Q: What does PBEsol give for Sb₂SeSTe (space group Cc, No. 9)?
A: The mean electron mass is 0.19 m_e.